DFT results

orthorhombic Hf6PtZn5 (Immm, orthorhombic) | DFT (r2SCAN) | colour CIELAB (L*) 78 | colour CIELAB (a*) 0.00 | colour CIELAB (b*) 1 | colour CIELAB (C*) 1
Sm8Si4O14Te5Se (I41/amd) | r2SCANh | energy of formation -2.98 eV/atom
orthorhombic SrAlB3O7 (Cmme, orthorhombic) | DFT (r2SCAN) | electron Frohlich coupling 2.55 | electron polaron binding 233 meV | electron polaron mass 1.3 m_e | hole Frohlich coupling 4.21 | hole polaron binding 396 meV | mean longitudinal polar phonon 88 meV
monoclinic Sr6ZnIn3 (P21/m, monoclinic) | DFT (r2SCAN) | plasma frequency 1.33 eV | rms Fermi velocity 2.50 ×10⁵ m/s | resistivity times mean free path 74.2 ×10⁻¹⁶ Ω m² | lowest plasma frequency 1.01 eV | highest plasma frequency 1.65 eV | resistivity times mean free path along best axis 49.0 ×10⁻¹⁶ Ω m²